Compound & Symmetry & Theory & Reflectance (450 nm) [%] & Reflectance (550 nm) [%] & Reflectance (633 nm) [%] & Reflectance (650 nm) [%] \\
\hline
Ru5Ta2TiB2 & P4/mbm, tetragonal & r2SCAN meta-GGA & 58 & 57 & 55 & 55 \\
BaAuGe2 & Cmcm & r2SCAN meta-GGA & 44 & 44 & 47 & 48 \\
CuYSi2 & P21/m, monoclinic & r2SCAN meta-GGA & 53 & 57 & 57 & 57 \\
Y8BTe4S3 & R-3m, rhombohedral & r2SCAN+rVV10 & 27 & 27 & 40 & 43 \\
PtZr6Si2 & P-62m, hexagonal & r2SCAN meta-GGA & 52 & 56 & 59 & 59 \\
Ga11PdCa & C2/m, monoclinic & r2SCAN meta-GGA & 79 & 78 & 79 & 79 \\
Y4NiRh3 & Pmmm & r2SCAN meta-GGA & 38 & 42 & 54 & 56 \\
C14 Laves phase Au2K & - & r2SCAN meta-GGA & 47 & 37 & 36 & 41 \\
Ga8Zn2Pt & C2/m, monoclinic & r2SCAN meta-GGA & 71 & 71 & 70 & 70 \\
Sn3Rh4La2 & Cmce, orthorhombic & r2SCAN meta-GGA & 46 & 51 & 52 & 52 \\
RuFe4Ta & F-43m, cubic & r2SCAN meta-GGA & 61 & 61 & 58 & 58 \\
NiCo2Cr & P4/mmm, tetragonal & r2SCAN meta-GGA & 69 & 70 & 67 & 66 \\